Simulation summary

RbZn4P3 (R-3m) / PBEsol+D3(BJ) / B_0: 62 GPa
Bi2MnPd3O8 (P-1) / r2SCAN+U / electric field gradient V_zz at Bi: -31.3 ×10²¹ V/m² / bismuth electric field gradient (EFG) asymmetry parameter: 0.63 / Bi NQCC (absolute value): 319 MHz / highest zero-field quadrupole resonance frequency of the Bi nuclei: 51.5 MHz / electric field gradient V_zz at Mn: -2.09 ×10²¹ V/m² / manganese electric field gradient (EFG) asymmetry parameter: 0.33
Pd2CuSn (Pmma) / DFT (r2SCAN) / B_0: 154 GPa
EuTiO3 (Pm-3m) / DFT (r2SCAN) / mean Bader effective charge Q_B of Eu: 1.73 e / mean Bader effective charge Q_B of Ti: 2.28 e / mean Bader effective charge Q_B of O: -1.34 e
orthorhombic CaIrIn4 (Cmcm, No. 63) / DFT (r2SCAN) / shortest Ir–In bond length: 2.68 angstrom / distance between nearest indium atoms: 3.05 angstrom / shortest Ca–Ir bond length: 3.27 angstrom
IrPdGe4 (P4/mmm), on the lattice of IrNiGe4 / SCAN / density of states N(E) averaged over approximately E_F ± 0.2 eV: 0.221 states/eV per atom
orthorhombic ZnFe(O2)F5 (Imma, No. 74) / hybrid DFT (HSE06) / maximum magnitude of the atomic-sphere moment μ(Fe): 4.13 μB / maximum magnitude of the atomic-sphere moment μ(O): 0.56 μB
tetragonal AgBi2CuO2Se2 (P-4m2, No. 115), electrons / HSE06 with spin–orbit coupling / S (900 K, doping 1e+18 cm⁻³): -412 μV/K / S (900 K, doping 1e+19 cm⁻³): -320 μV/K / S (900 K, doping 1e+20 cm⁻³): -161 μV/K
KInSiS4 (Cmcm) / r2SCAN+rVV10 / n(S 3p) per atom summed over filled states: 4.8 / DOS-weighted average of E − E_VBM over occupied S 3p states: -2.31 eV
monoclinic CaN (C2/m, No. 12) / DFT (r2SCAN) / average Bader volume per Ca atom: 15.0 Å^3 / average Bader volume per N atom: 20.1 Å^3
La4AsS3 (Pm-3m) / r2SCAN+rVV10 / shortest La–As bond length: 2.98 angstrom / shortest La–S bond length: 2.98 angstrom
monoclinic Sn5GeTe7 (C2/m, No. 12) / r2SCAN+rVV10 / formation energy: -0.20 eV per atom
SrMg7O8 (P3m1) / MACE-MPA-0+D3(BJ) (machine-learned potential) (remark: without LO-TO splitting) / highest Γ-point phonon frequency: 571 cm^-1
RhPb on diamond(111) / r2SCAN with HSE06 band edges (remark: this method failed its lab check) / n-type SBH: 4.04 eV / p-type SBH: 1.26 eV
SmCuAl (P-62m) / DFT (r2SCAN) / average imaginary part of the interband relative permittivity (800–2500 nm): 35
hexagonal SrHOCl (P63mc, No. 186) / HSE06+BSE / binding energy of the first direct exciton: 0.863 eV / E_X (lowest bright state): 5.693 eV / refractive index n at 589 nm with electron-hole interaction: 1.786
tetragonal W2Ga4Ge (P4/mbm, No. 127) / r2SCAN+rVV10 / V/N: 15.9 Å³/atom
Fe10O11 (P-1) / r2SCAN+U and HSE06 / static dielectric constant κ: 19.6
orthorhombic BaLu2Te4 (Pnma, No. 62), T = 600 K / r2SCAN+rVV10 / frequency at 50% cumulative lattice thermal conductivity: 32 cm^-1 / frequency at 90% cumulative lattice thermal conductivity: 77 cm^-1
trigonal Y2AlF9 (P-3m1, No. 164) / DFT (r2SCAN) / average Bader volume per Y atom: 12.6 Å^3 / average Bader volume per Al atom: 3.0 Å^3 / average Bader volume per F atom: 17.1 Å^3
triclinic LuPS4 (P-1, No. 2) / r2SCAN+rVV10 / average Bader volume per Lu atom: 13.9 Å^3 / average Bader volume per P atom: 9.9 Å^3 / average Bader volume per S atom: 28.4 Å^3
Ba4TiRu3O12 (R-3m), (10-11) surface, ending in Ba over O / DFT (r2SCAN) / WF: 3.05 eV
Fe4CoPd2Ni (I4/mmm), +2.4% biaxial strain in the (001) plane, other dimensions held / hybrid DFT (HSE06) / magnetization M: 2.00 μB per atom
monoclinic LaLu3N2Se2F2 (Cm, No. 8), -1% biaxial strain parallel to (010) / hybrid DFT (HSE06) / calculated band gap E_g: 2.60 eV